DFT results

formula; space group; case; theory; remark; result
ZnCu2GeTe3S; Cm; substitutional antimony on the germanium site, at the defect's most favorable μ limit; r2SCAN+rVV10 with HSE06 band edges; further charges may be stable; "defect formation energy of the +1 charge state for E_F at the valence band edge 0.78 eV; defect formation energy of the 0 charge state for E_F at the valence band edge 1.05 eV; defect formation energy of the -1 charge state for E_F at the valence band edge 1.60 eV"
AgCuAl2; Pmm2; -; r2SCAN+rVV10; -; "DOS within ~0.2 eV of E_F 0.182 states/eV per atom; average Fermi velocity 8.282 10⁵ m/s"
Bi4Ca4O8I3Br; Cm; -; DFT-r2SCAN; -; direction-averaged hole mass m_h (harmonic mean) 1.527 mₑ
Pt2Rh2Ti3; C2/m; -; DFT-r2SCAN; -; "total DOS at the Fermi energy calculated with SOC 0.70 per eV per atom; cohesive energy including spin-orbit coupling 5.85 eV/atom"